When holes in olivine-type LiMgAsO4 is calculated with r²SCAN with spin–orbit coupling, the maximum PF/τ at 300 K is 8.5 ×10¹⁰ W/(m K² s), the maximum PF/τ at 600 K is 18 ×10¹⁰ W/(m K² s) and the maximum PF/τ at 900 K is 21 ×10¹⁰ W/(m K² s).
When holes in Ca4AsPO (I4mm) is calculated with r²SCAN with spin–orbit coupling, the maximum PF/τ at 300 K is 8.2 ×10¹⁰ W/(m K² s), the maximum PF/τ at 600 K is 25 ×10¹⁰ W/(m K² s) and the maximum PF/τ at 900 K is 42 ×10¹⁰ W/(m K² s).